## TaAgAl (Imma)
EAM (force field) results
lowest zone-center optical phonon frequency (negative if imaginary): -68.21 cm-1

## AgCd2InSe4 (I-42m)
GGA-PBEsol results
lowest zone-center optical phonon frequency (negative if imaginary): 33.63 cm-1
directionally averaged lattice thermal conductivity κ$_{L}$ at 300 K: 2.832 W/m·K
lattice thermal conductivity κ$_{⊥}$ (normal to c) at 300 K: 2.768 W/m·K
lattice thermal conductivity parallel to c (300 K): 2.960 W/m·K
direction-averaged lattice contribution to the thermal conductivity at 300 K with every element isotopically pure: 2.851 W/m·K

## Te$_{2}$P$_{2}$S (R$\bar{3}$m)
BEEF-vdW results
lowest zone-center optical phonon frequency (negative if imaginary): -67.69 cm-1

## CaTlSbBr$_{2}$F$_{4}$ (C2)
r2SCAN meta-GGA results
lowest zone-center optical phonon frequency (negative if imaginary): -79.99 cm-1
⟨ε$_{∞}$⟩: 3.345
orientationally averaged refractive index in the long-wavelength limit: 1.829

## V5Pb (Cmmm)
GGA-PBEsol results
lowest zone-center optical phonon frequency (negative if imaginary): 110.5 cm-1

## HfZn$_{3}$ (Pm$\bar{3}$m)
r2SCAN meta-GGA results
lowest zone-center optical phonon frequency (negative if imaginary): 111.3 cm-1

## In$_{2}$GeTe (I$\bar{4}$2d)
vdW-DF-cx results
lowest zone-center optical phonon frequency (negative if imaginary): 35.52 cm-1

## Ti$_{2}$Sn (P6$_{3}$/mmc)
GGA-PBEsol results
lowest zone-center optical phonon frequency (negative if imaginary): 66.25 cm-1

## hcp iron (P6$_{3}$/mmc), +0.75% shear strain between [0001] and [1-100]
MEAM (force field) results
lowest zone-center optical phonon frequency (negative if imaginary): 127.1 cm-1

## TiMo$_{2}$Se$_{6}$ (P3m1)
rVV10 results
lowest zone-center optical phonon frequency (negative if imaginary): 20.39 cm-1

## ZrTiPtS$_{6}$ (P3m1)
HSE06+D3(BJ) results
lowest zone-center optical phonon frequency (negative if imaginary): 35.49 cm-1

## delta′-dititanium nitride, -1% biaxial strain in the (100) plane
r2SCAN meta-GGA results
lowest zone-center optical phonon frequency (negative if imaginary): 219.2 cm-1